| formula | space group | system | theory | remark | result |
|---|---|---|---|---|---|
| PtPdNi₂Si₂ | No. 99 | - | HSE06 | - | lowest zone-centre optic mode frequency (negative when imaginary) 110.5 1/cm |
| Al₂SnS | No. 122 | - | r2SCAN | - | cell volume per atom 24.8 Å^3/atom |
| BaMg4Ga2 | Cmmm | - | r2SCAN | - | interband contribution to ε2 at 0.5 eV 49; interband contribution to ε2 at 0.75 eV 37; interband contribution to ε2 at 1 eV 27; interband contribution to ε2 at 1.25 eV 26; interband contribution to ε2 at 1.5 eV 23; interband contribution to ε2 at 2 eV 21 |
| amorphous-SiO₂/mostly crystalline HfO₂ interface with a layer of promethium oxide | - | - | r2SCAN with HSE06's opening | a learned potential made the glass; 4f levels left out | computed energy gap of the slab 4.826 eV |
| YNi₃Al₉ | No. 155 | (101̄0) slab, Al termination above Y₂Ni₆Al₁₆ | r2SCAN | - | outward displacement of the outermost Al atoms relative to the slab centre -0.02 angstrom |
| hexagonal Ho(101̄0) on top of orthorhombic PdGe(101), lattice match 3 | - | - | r2SCAN+rVV10 | - | W_sep 3.38 J m⁻²; shortest distance across the interface 2.86 angstrom; work function difference (Ho minus PdGe) -1.22 eV |
| NaLiCuPO₄ | No. 20 | - | HSE06 | - | cell volume per atom 11.8 Å^3/atom |
| β-MoGe2 | I4/mmm | - | r2SCAN | - | shear modulus 151 GPa; elastic modulus 353 GPa |